Calculated properties

Sr2Y4As3 (P-3m1), pair: Sr Y | PET-MAD, in a cluster expansion on structures that the potential relaxed and DFT didn't (remark: or higher) | temperature of full disorder by a learned potential's cluster expansion 4000 K